Cu₂DyTbO₄ (P3̄m1) / r²SCAN (remark: 4f levels left out) / energy above hull 24 meV/atom / density 6.90 g/cm³
AuRbP (Cmce) / r2SCAN+rVV10 / energy above hull 0.0 meV/atom / cohesive energy 3.27 eV/atom / density 6.29 g/cm³ / formation energy with spin-orbit coupling -0.535 eV/atom